{"compound": "Al3PAs2", "space_group": "P3m1", "system": "lattice parameters set to Al3PSb2 values", "method": "evGW0@PBEsol", "calculated band gap [eV]": 1.82}